Computed values

Q: What does r²SCAN+SOC give for holes in SrBa2TeO6 (space group R-3, rhombohedral)?
A: The Seebeck coefficient at 900 K (doping 1e+18 per cm³) is 887 μV/K, the Seebeck coefficient at 900 K (doping 1e+19 per cm³) is 688 μV/K, the Seebeck coefficient at 900 K (doping 1e+20 per cm³) is 490 μV/K and the Seebeck coefficient at 900 K (doping 1e+21 per cm³) is 293 μV/K.